Computed values

Compound; Space group; System; Functional; Remark; Result
KAgO; #139; point defect N_O; r2SCAN with HSE06 band edges; -; "number of singly occupied orbitals in the 0 charge state 1; number of singly occupied orbitals in the -1 charge state 0.00"
NaCa2Si3O8(OH); P-1; Li on Ca's site, site 2i at 0.36 0.42 0.15; r2SCAN with HSE06 band edges; further charges may be stable; "number of singly occupied orbitals in the 0 charge state 1; number of singly occupied orbitals in the -1 charge state 0.00"
GaAl2N3; #9; point defect Fe_Ga; r2SCAN with HSE06 band edges; -; "number of singly occupied orbitals in the +2 charge state 3; number of singly occupied orbitals in the +1 charge state 4; number of singly occupied orbitals in the 0 charge state 5; number of singly occupied orbitals in the -1 charge state 4"
disilicon dinitride oxide; #36; point defect Hf_Si; r2SCAN with HSE06 band edges; -; "number of singly occupied orbitals in the +1 charge state 1; number of singly occupied orbitals in the 0 charge state 0.00; number of singly occupied orbitals in the -2 charge state 0.00"
Ca2MgO3; #164; point defect v_Ca; r2SCAN with HSE06 band edges; -; "number of singly occupied orbitals in the -1 charge state 1; number of singly occupied orbitals in the -2 charge state 0.00"
ordered Ga0.25Al0.75N; #6; point defect N_Al, 1b (1.0, 0.5, 0.5); r2SCAN with HSE06 band edges; -; "number of singly occupied orbitals in the +2 charge state 0.00; number of singly occupied orbitals in the +1 charge state 1; number of singly occupied orbitals in the 0 charge state 0.00; number of singly occupied orbitals in the -1 charge state 1; number of singly occupied orbitals in the -2 charge state 0.00; number of singly occupied orbitals in the -3 charge state 1"
rubidium triiodide; #62; point defect Se_I, on the 4c site with fractional coordinates (0.13, 0.25, 0.54); r2SCAN+rVV10 with HSE06 band edges; -; "number of singly occupied orbitals in the +1 charge state 0.00; number of singly occupied orbitals in the 0 charge state 1; number of singly occupied orbitals in the -1 charge state 0.00"
Ba2InSbSe5; #36; point defect Sb_In; r2SCAN+rVV10 with HSE06 band edges; "further charges may be stable; By its imaginary polar vibration the perfect crystal would distort at 0 K, and these numbers are for the undistorted form"; "number of singly occupied orbitals in the +2 charge state 0.00; number of singly occupied orbitals in the +1 charge state 1; number of singly occupied orbitals in the 0 charge state 0.00"
YAgTe2; #113; point defect Fe_Y; r2SCAN+rVV10 with HSE06 band edges; further charges may be stable; "number of singly occupied orbitals in the 0 charge state 5; number of singly occupied orbitals in the -1 charge state 4; number of singly occupied orbitals in the -2 charge state 3"
defect chalcopyrite zinc thiogallate; #82; point defect Ga_Zn; r2SCAN with HSE06 band edges; -; "number of singly occupied orbitals in the +1 charge state 0.00; number of singly occupied orbitals in the 0 charge state 1; number of singly occupied orbitals in the -1 charge state 0.00"
rhombohedral YOF; R-3m; interstitial Ta; r2SCAN with HSE06 band edges; further charges may be stable; "number of singly occupied orbitals in the +5 charge state 0.00; number of singly occupied orbitals in the +3 charge state 2; number of singly occupied orbitals in the +2 charge state 1; number of singly occupied orbitals in the +1 charge state 0.00"
rock-salt barium sulphide; -; point defect O_S; r2SCAN+rVV10 with HSE06 band edges; -; "number of singly occupied orbitals in the +2 charge state 0.00; number of singly occupied orbitals in the +1 charge state 1; number of singly occupied orbitals in the 0 charge state 0.00"
BiCuW2O8; #2; point defect v_Bi; r2SCAN with HSE06 band edges; further charges may be stable; "number of singly occupied orbitals in the -2 charge state 1; number of singly occupied orbitals in the -3 charge state 0.00"
smithsonite (zinc carbonate); -; point defect S_O; r2SCAN with HSE06 band edges; further charges may be stable; "number of singly occupied orbitals in the +1 charge state 1; number of singly occupied orbitals in the 0 charge state 0.00"
Cu2WO4; #2; point defect Mg_Cu, on the 2i (0.22, 0.7, 0.4) site; r2SCAN with HSE06 band edges; further charges may be stable; "number of singly occupied orbitals in the +1 charge state 0.00; number of singly occupied orbitals in the 0 charge state 1"
Ba2SrTeO6; #148; point defect N_O; r2SCAN with HSE06 band edges; further charges may be stable; "number of singly occupied orbitals in the +3 charge state 0.00; number of singly occupied orbitals in the +2 charge state 1; number of singly occupied orbitals in the 0 charge state 1; number of singly occupied orbitals in the -1 charge state 0.00"
Sr2ZnP2; Ibam; C on P's site; r2SCAN+rVV10 with HSE06 band edges; -; "number of singly occupied orbitals in the +2 charge state 1; number of singly occupied orbitals in the 0 charge state 1; number of singly occupied orbitals in the -1 charge state 0.00"
Cd2ZnTe3; #9; point defect Co_Zn; r2SCAN+rVV10 with HSE06 band edges; -; "number of singly occupied orbitals in the 0 charge state 3; number of singly occupied orbitals in the -1 charge state 2"
hafnium orthosilicate; #141; point defect Ta_Si; r2SCAN with HSE06 band edges; further charges may be stable; "number of singly occupied orbitals in the +1 charge state 0.00; number of singly occupied orbitals in the 0 charge state 1; number of singly occupied orbitals in the -2 charge state 1"
Sr2CuO2Br; R-3m; Sr on Cu's site; r2SCAN with HSE06 band edges; -; "number of singly occupied orbitals in the +1 charge state 0.00; number of singly occupied orbitals in the 0 charge state 1; number of singly occupied orbitals in the -1 charge state 0.00"
lithium orthogermanate; #63; point defect Eu_Li, Wyckoff position 8g (0.15, 0.27, 0.25); r2SCAN with HSE06 band edges; -; "number of singly occupied orbitals in the +2 charge state 6; number of singly occupied orbitals in the +1 charge state 7; number of singly occupied orbitals in the -1 charge state 7"
TiSn2O4; #135; point defect v_Sn; r2SCAN with HSE06 band edges; further charges may be stable; "number of singly occupied orbitals in the -1 charge state 1; number of singly occupied orbitals in the -2 charge state 0.00"
Ca4PdN2; #63; point defect v_Ca, 8f site at (0, 0.26, 0.6); r2SCAN with HSE06 band edges; further charges may be stable; "number of singly occupied orbitals in the +1 charge state 1; number of singly occupied orbitals in the -1 charge state 1"
wurtz-stannite Cu2CdSiSe4; -; point defect v_Se, 4b (0.23, 0.16, 0.64); r2SCAN with HSE06 band edges; -; "number of singly occupied orbitals in the +2 charge state 0.00; number of singly occupied orbitals in the 0 charge state 0.00; number of singly occupied orbitals in the -1 charge state 1; number of singly occupied orbitals in the -2 charge state 0.00"